Calculations on Ag1 Cu2 Sb1 Te4 [I-42m] (at 4 GPa) with PBEsol (remark: without LO-TO splitting) yield a highest zone-center phonon frequency of 214 cm-1.